In3 La1 Pt1 (space group I4mm), (001) plane strained biaxially by +2%, remaining dimensions unchanged / r²SCAN / lowest zone-center optical phonon frequency (negative if imaginary): 23.16 cm-1